Simulation summary

Boltzmann equation in r²SCAN+rVV10 gives Ba11InSb2As7 (Iba2) (temperature: 300) a mode-averaged phonon linewidth normalized by frequency at 300 K in r2SCAN with van der Waals corrections of 4.9 % and a proportion of κ_lat due to interband phonon tunnelling at 300 K (r2SCAN with vdW interactions) of 58 %.